First-principles data

formula  symmetry  system  theory  remark  result  measured
BaNi2Cu  R-3m  -  r²SCAN  -  formation energy 0.00 eV atom⁻¹  -
La2Ir2Ge  C2/c  -  r²SCAN  -  free-carrier plasma energy without interband screening 2.41 eV; minimum unscreened plasma energy over polarizations 2.15 eV; lowest-energy plasmon 12.39 eV; solar absorptance at zero transmittance 47 %; visible light transmittance of a 10 nm film 26 %; spectral width of the indefinite-permittivity range 0.00 eV  -
Au6Zn5Ga  Cmmm  -  r²SCAN  -  optical dielectric constant (real part, 633 nm) -16; Im(ε) at 633 nm 17  -
KAu6Sb2  P4/mmm  -  r²SCAN  -  formation energy -0.14 eV atom⁻¹  -
ZrPd3  I4/mmm  neutral Zr-on-Pd antisite (site 2 of 2), 32-atom cell, Zr-rich  MS0  doubtful: it includes the strain energy of another functional's geometry  defect formation enthalpy ΔH_f -0.62 eV  -
Mn2InTaO6  R3  -  r²SCAN+U  -  maximum on-site magnetic moment 4.24 μ_B; saturation magnetisation μ_0M_s 0.00 T; energy advantage of parallel spin alignment over the best alternative arrangement -12.8 meV per magnetic atom  -
RbMnF4  P21/c  calculated at 300 K  r²SCAN+U  -  frequency at 50% cumulative lattice thermal conductivity for 100 nm grains 67 cm⁻¹; frequency at 90% cumulative lattice thermal conductivity for 100 nm grains 562 cm⁻¹  -
Y6PtTe2  P-62m  -  r²SCAN+rVV10  -  magnetic moment on the platinum atom 0.05 μ_B  -
β-Si3N4  -  vacancy–Al complex (v_N–Al_Si)  HSE  at or just beyond a band edge in HSE06  triple acceptor level (2-/3-) above E_v 6.14 eV; triple acceptor level (2-/3-) below E_c -0.37 eV  -
WTe2  R3m  -  HSE06 + SOC  -  undoped a-axis Seebeck coefficient at 600 K 34 μV K⁻¹; undoped a-axis Seebeck coefficient at 900 K -30 μV K⁻¹; S_c (undoped, 600 K) -951 μV K⁻¹; S_c (undoped, 900 K) -638 μV K⁻¹  -
Ga2O3  R3m  -0.5% (0001) biaxial strain  PBEsol on HSE06 bands + SOC  -  μ_n (directional avg., T = 300 K) 197.6 cm²/Vs; average electron mobility μ_e parallel to the strain plane at 300 K 208.1 cm²/Vs; electron mobility μ_e normal to the strain plane at 300 K 176.7 cm²/Vs  unstrained Ga2O3 (β): electron mobility 184 cm²/(V s) (298 K, Hall mobility, highest reported)
Sb2S3  R-3m  -  HSE  -  theoretical monolayer bandgap E_g 1.22 eV  -